{"compound": "CO2", "space_group": "Fm-3m", "method": "RPA@r2SCAN", "energy per atom referenced to the Pbcn structure [meV/atom]": 3780}